Calculated properties

r2SCAN predicts that Li4SbF7 (space group F-43m) has a net magnetic moment μ of 0.00 μB per atom. r2SCAN+rVV10 predicts that LaAgSI2 (space group R-3m) has a net magnetic moment μ of 0.00 μB per atom. r2SCAN+rVV10 predicts that the sodium beryllium nitride NaBeN (space group Pnma) has a net magnetic moment μ of 0.00 μB per atom. r2SCAN+rVV10 gives the potassium silver bromide KAgBr4 (space group I4/mcm) a net magnetic moment μ of 0.00 μB per atom. r2SCAN predicts that the lithium scandium hafnium nitride LiScHf2N4 (space group I-4m2) has a net magnetic moment μ of 0.00 μB per atom. r2SCAN gives Na2ZnSi2O6 (space group Fdd2) a net magnetic moment μ of 0.00 μB per atom. r2SCAN predicts that the tungsten ruthenium boride WRu2B5 (space group P-3m1) has a net magnetic moment μ of 0.00 μB per atom. r2SCAN gives the iron zinc boride Fe3ZnB2 (space group C2/m) (remark: the magnetic order is undecided) a net magnetic moment μ of 0.00 μB per atom.